Simulation summary

- Ge2Hf3Mn3Si in P-62m, hexagonal: r2SCAN meta-GGA free-carrier plasma frequency 2.13 eV, square root of the mean-square Fermi velocity 2.74 ×10⁵ m/s, figure of merit ρ_0λ 34.9 ×10⁻¹⁶ Ω m², plasma frequency along the direction where it is lowest 1.53 eV, largest principal plasma frequency 2.99 eV, product of resistivity and electron mean free path along the most favourable axis 19.4 ×10⁻¹⁶ Ω m²
- BaLa2Ni in R3m, rhombohedral: r2SCAN meta-GGA free-carrier plasma frequency 1.69 eV, square root of the mean-square Fermi velocity 2.20 ×10⁵ m/s, figure of merit ρ_0λ 41.3 ×10⁻¹⁶ Ω m², plasma frequency along the direction where it is lowest 1.51 eV, largest principal plasma frequency 1.78 eV, product of resistivity and electron mean free path along the most favourable axis 38.8 ×10⁻¹⁶ Ω m²
- TiNiH3 in Cmcm: r2SCAN meta-GGA free-carrier plasma frequency 3.55 eV, square root of the mean-square Fermi velocity 3.19 ×10⁵ m/s, figure of merit ρ_0λ 13.4 ×10⁻¹⁶ Ω m², plasma frequency along the direction where it is lowest 3.22 eV, largest principal plasma frequency 3.78 eV, product of resistivity and electron mean free path along the most favourable axis 12.5 ×10⁻¹⁶ Ω m²
- Nb5Ti in Cmmm, orthorhombic: r2SCAN meta-GGA free-carrier plasma frequency 6.22 eV, square root of the mean-square Fermi velocity 4.02 ×10⁵ m/s, figure of merit ρ_0λ 5.53 ×10⁻¹⁶ Ω m², plasma frequency along the direction where it is lowest 5.39 eV, largest principal plasma frequency 6.70 eV, product of resistivity and electron mean free path along the most favourable axis 4.66 ×10⁻¹⁶ Ω m²
- BaNiRhSn2 in I-4m2, tetragonal: r2SCAN meta-GGA free-carrier plasma frequency 4.27 eV, square root of the mean-square Fermi velocity 4.88 ×10⁵ m/s, figure of merit ρ_0λ 14.2 ×10⁻¹⁶ Ω m², plasma frequency along the direction where it is lowest 3.66 eV, largest principal plasma frequency 4.54 eV, product of resistivity and electron mean free path along the most favourable axis 11.7 ×10⁻¹⁶ Ω m²
- Fe4LaSi in Cmmm, orthorhombic: r2SCAN meta-GGA free-carrier plasma frequency 2.42 eV, square root of the mean-square Fermi velocity 2.51 ×10⁵ m/s, figure of merit ρ_0λ 22.5 ×10⁻¹⁶ Ω m², plasma frequency along the direction where it is lowest 1.79 eV, largest principal plasma frequency 3.10 eV, product of resistivity and electron mean free path along the most favourable axis 14.2 ×10⁻¹⁶ Ω m²
- AsCa2Ge3Ni4 in P4mm, tetragonal: r2SCAN meta-GGA free-carrier plasma frequency 4.63 eV, square root of the mean-square Fermi velocity 4.76 ×10⁵ m/s, figure of merit ρ_0λ 11.6 ×10⁻¹⁶ Ω m², plasma frequency along the direction where it is lowest 4.44 eV, largest principal plasma frequency 4.72 eV, product of resistivity and electron mean free path along the most favourable axis 10.4 ×10⁻¹⁶ Ω m²
- Ag2F6Ni in P42/mnm, tetragonal: r2SCAN+U free-carrier plasma frequency 0.25 eV, square root of the mean-square Fermi velocity 1.07 ×10⁵ m/s, figure of merit ρ_0λ 982 ×10⁻¹⁶ Ω m², plasma frequency along the direction where it is lowest 0.21 eV, largest principal plasma frequency 0.27 eV, product of resistivity and electron mean free path along the most favourable axis 936 ×10⁻¹⁶ Ω m²
- Ti2Co4GaGe in R-3m: r2SCAN meta-GGA free-carrier plasma frequency 2.72 eV, square root of the mean-square Fermi velocity 3.20 ×10⁵ m/s, figure of merit ρ_0λ 23.5 ×10⁻¹⁶ Ω m², plasma frequency along the direction where it is lowest 2.72 eV, largest principal plasma frequency 2.73 eV, product of resistivity and electron mean free path along the most favourable axis 23.2 ×10⁻¹⁶ Ω m²
- SbTiV in I4/mmm, tetragonal: r2SCAN meta-GGA free-carrier plasma frequency 2.74 eV, square root of the mean-square Fermi velocity 2.93 ×10⁵ m/s, figure of merit ρ_0λ 20.0 ×10⁻¹⁶ Ω m², plasma frequency along the direction where it is lowest 2.23 eV, largest principal plasma frequency 2.96 eV, product of resistivity and electron mean free path along the most favourable axis 17.3 ×10⁻¹⁶ Ω m²
- CaCu8Zn4 in I4/mmm: r2SCAN meta-GGA free-carrier plasma frequency 6.15 eV, square root of the mean-square Fermi velocity 7.82 ×10⁵ m/s, figure of merit ρ_0λ 10.7 ×10⁻¹⁶ Ω m², plasma frequency along the direction where it is lowest 5.77 eV, largest principal plasma frequency 6.33 eV, product of resistivity and electron mean free path along the most favourable axis 10.3 ×10⁻¹⁶ Ω m²
- Sr3Zn11 in Immm, orthorhombic: r2SCAN meta-GGA free-carrier plasma frequency 4.05 eV, square root of the mean-square Fermi velocity 5.62 ×10⁵ m/s, figure of merit ρ_0λ 18.2 ×10⁻¹⁶ Ω m², plasma frequency along the direction where it is lowest 3.63 eV, largest principal plasma frequency 4.56 eV, product of resistivity and electron mean free path along the most favourable axis 14.1 ×10⁻¹⁶ Ω m²
- Ca2GePd6 in C2/m, monoclinic: r2SCAN meta-GGA free-carrier plasma frequency 3.58 eV, square root of the mean-square Fermi velocity 5.88 ×10⁵ m/s, figure of merit ρ_0λ 23.4 ×10⁻¹⁶ Ω m², plasma frequency along the direction where it is lowest 3.24 eV, largest principal plasma frequency 4.16 eV, product of resistivity and electron mean free path along the most favourable axis 17.6 ×10⁻¹⁶ Ω m²
- Ca3CuGe2 in Pnma, orthorhombic: r2SCAN meta-GGA free-carrier plasma frequency 2.09 eV, square root of the mean-square Fermi velocity 2.54 ×10⁵ m/s, figure of merit ρ_0λ 33.6 ×10⁻¹⁶ Ω m², plasma frequency along the direction where it is lowest 1.16 eV, largest principal plasma frequency 3.19 eV, product of resistivity and electron mean free path along the most favourable axis 16.6 ×10⁻¹⁶ Ω m²
- Bi2RuSc6 in P-62m, hexagonal: r2SCAN meta-GGA free-carrier plasma frequency 1.67 eV, square root of the mean-square Fermi velocity 1.88 ×10⁵ m/s, figure of merit ρ_0λ 36.6 ×10⁻¹⁶ Ω m², plasma frequency along the direction where it is lowest 1.57 eV, largest principal plasma frequency 1.88 eV, product of resistivity and electron mean free path along the most favourable axis 29.0 ×10⁻¹⁶ Ω m²
- Cr9Ti4 in R-3m, rhombohedral: r2SCAN meta-GGA free-carrier plasma frequency 2.82 eV, square root of the mean-square Fermi velocity 2.64 ×10⁵ m/s, figure of merit ρ_0λ 19.3 ×10⁻¹⁶ Ω m², plasma frequency along the direction where it is lowest 1.74 eV, largest principal plasma frequency 3.23 eV, product of resistivity and electron mean free path along the most favourable axis 15.5 ×10⁻¹⁶ Ω m²
- Ag2Ca6Mg in Immm, orthorhombic: r2SCAN meta-GGA free-carrier plasma frequency 2.77 eV, square root of the mean-square Fermi velocity 3.27 ×10⁵ m/s, figure of merit ρ_0λ 23.2 ×10⁻¹⁶ Ω m², plasma frequency along the direction where it is lowest 2.44 eV, largest principal plasma frequency 3.12 eV, product of resistivity and electron mean free path along the most favourable axis 19.3 ×10⁻¹⁶ Ω m²
- PtZn3Zr4 in Pmm2, orthorhombic: r2SCAN meta-GGA free-carrier plasma frequency 3.07 eV, square root of the mean-square Fermi velocity 3.07 ×10⁵ m/s, figure of merit ρ_0λ 17.0 ×10⁻¹⁶ Ω m², plasma frequency along the direction where it is lowest 1.79 eV, largest principal plasma frequency 3.86 eV, product of resistivity and electron mean free path along the most favourable axis 11.7 ×10⁻¹⁶ Ω m²
- Al3Ga2Zn3 in Cmcm, orthorhombic: r2SCAN meta-GGA free-carrier plasma frequency 7.91 eV, square root of the mean-square Fermi velocity 11.2 ×10⁵ m/s, figure of merit ρ_0λ 9.30 ×10⁻¹⁶ Ω m², plasma frequency along the direction where it is lowest 6.76 eV, largest principal plasma frequency 8.91 eV, product of resistivity and electron mean free path along the most favourable axis 7.56 ×10⁻¹⁶ Ω m²
- Al3Fe4Nb in P4/mmm, tetragonal: r2SCAN meta-GGA free-carrier plasma frequency 3.66 eV, square root of the mean-square Fermi velocity 3.23 ×10⁵ m/s, figure of merit ρ_0λ 12.8 ×10⁻¹⁶ Ω m², plasma frequency along the direction where it is lowest 1.77 eV, largest principal plasma frequency 4.30 eV, product of resistivity and electron mean free path along the most favourable axis 9.52 ×10⁻¹⁶ Ω m²
- SmIr2Si2 in P4/nmm: r2SCAN meta-GGA free-carrier plasma frequency 4.09 eV, square root of the mean-square Fermi velocity 4.83 ×10⁵ m/s, figure of merit ρ_0λ 15.5 ×10⁻¹⁶ Ω m², plasma frequency along the direction where it is lowest 2.34 eV, largest principal plasma frequency 4.73 eV, product of resistivity and electron mean free path along the most favourable axis 12.2 ×10⁻¹⁶ Ω m²
- BaNi in P63/mmc, hexagonal: r2SCAN+rVV10 free-carrier plasma frequency 2.19 eV, square root of the mean-square Fermi velocity 2.97 ×10⁵ m/s, figure of merit ρ_0λ 34.5 ×10⁻¹⁶ Ω m², plasma frequency along the direction where it is lowest 1.73 eV, largest principal plasma frequency 2.39 eV, product of resistivity and electron mean free path along the most favourable axis 28.1 ×10⁻¹⁶ Ω m²
- Ag2AuMn in I-4m2, tetragonal: r2SCAN meta-GGA free-carrier plasma frequency 5.87 eV, square root of the mean-square Fermi velocity 8.22 ×10⁵ m/s, figure of merit ρ_0λ 12.1 ×10⁻¹⁶ Ω m², plasma frequency along the direction where it is lowest 5.77 eV, largest principal plasma frequency 6.07 eV, product of resistivity and electron mean free path along the most favourable axis 11.4 ×10⁻¹⁶ Ω m²
- Co2TaV in P4/mmm, tetragonal: r2SCAN meta-GGA free-carrier plasma frequency 3.55 eV, square root of the mean-square Fermi velocity 3.79 ×10⁵ m/s, figure of merit ρ_0λ 16.3 ×10⁻¹⁶ Ω m², plasma frequency along the direction where it is lowest 3.47 eV, largest principal plasma frequency 3.59 eV, product of resistivity and electron mean free path along the most favourable axis 16.2 ×10⁻¹⁶ Ω m²
- Cu4Ti2Zn3 in P-3m1, trigonal: r2SCAN meta-GGA free-carrier plasma frequency 3.34 eV, square root of the mean-square Fermi velocity 3.82 ×10⁵ m/s, figure of merit ρ_0λ 17.6 ×10⁻¹⁶ Ω m², plasma frequency along the direction where it is lowest 3.30 eV, largest principal plasma frequency 3.36 eV, product of resistivity and electron mean free path along the most favourable axis 17.2 ×10⁻¹⁶ Ω m²
- CoPd6Zn in P4/mmm, tetragonal: r2SCAN meta-GGA free-carrier plasma frequency 5.52 eV, square root of the mean-square Fermi velocity 4.14 ×10⁵ m/s, figure of merit ρ_0λ 8.37 ×10⁻¹⁶ Ω m², plasma frequency along the direction where it is lowest 4.93 eV, largest principal plasma frequency 5.79 eV, product of resistivity and electron mean free path along the most favourable axis 7.53 ×10⁻¹⁶ Ω m²
- Y3MnC3 in Cmcm: r2SCAN meta-GGA free-carrier plasma frequency 1.71 eV, square root of the mean-square Fermi velocity 2.32 ×10⁵ m/s, figure of merit ρ_0λ 42.8 ×10⁻¹⁶ Ω m², plasma frequency along the direction where it is lowest 1.59 eV, largest principal plasma frequency 1.81 eV, product of resistivity and electron mean free path along the most favourable axis 35.8 ×10⁻¹⁶ Ω m²
- Ga4LaNiRu2 in R-3m, rhombohedral: r2SCAN meta-GGA free-carrier plasma frequency 4.11 eV, square root of the mean-square Fermi velocity 4.48 ×10⁵ m/s, figure of merit ρ_0λ 14.5 ×10⁻¹⁶ Ω m², plasma frequency along the direction where it is lowest 2.35 eV, largest principal plasma frequency 4.75 eV, product of resistivity and electron mean free path along the most favourable axis 11.4 ×10⁻¹⁶ Ω m²
- β-SeTi2: r2SCAN meta-GGA free-carrier plasma frequency 1.96 eV, square root of the mean-square Fermi velocity 1.83 ×10⁵ m/s, figure of merit ρ_0λ 25.1 ×10⁻¹⁶ Ω m², plasma frequency along the direction where it is lowest 1.48 eV, largest principal plasma frequency 2.18 eV, product of resistivity and electron mean free path along the most favourable axis 19.1 ×10⁻¹⁶ Ω m²
- CaHTl in P4/nmm, tetragonal: r2SCAN meta-GGA free-carrier plasma frequency 4.55 eV, square root of the mean-square Fermi velocity 7.98 ×10⁵ m/s, figure of merit ρ_0λ 20.6 ×10⁻¹⁶ Ω m², plasma frequency along the direction where it is lowest 3.12 eV, largest principal plasma frequency 5.11 eV, product of resistivity and electron mean free path along the most favourable axis 16.8 ×10⁻¹⁶ Ω m²
- Ni6AsP in Amm2: r2SCAN meta-GGA free-carrier plasma frequency 3.98 eV, square root of the mean-square Fermi velocity 3.08 ×10⁵ m/s, figure of merit ρ_0λ 10.4 ×10⁻¹⁶ Ω m², plasma frequency along the direction where it is lowest 3.34 eV, largest principal plasma frequency 4.73 eV, product of resistivity and electron mean free path along the most favourable axis 8.21 ×10⁻¹⁶ Ω m²
- Cr2Sb3 in C2/m, monoclinic: r2SCAN meta-GGA free-carrier plasma frequency 2.08 eV, square root of the mean-square Fermi velocity 3.31 ×10⁵ m/s, figure of merit ρ_0λ 40.4 ×10⁻¹⁶ Ω m², plasma frequency along the direction where it is lowest 0.97 eV, largest principal plasma frequency 3.09 eV, product of resistivity and electron mean free path along the most favourable axis 18.6 ×10⁻¹⁶ Ω m²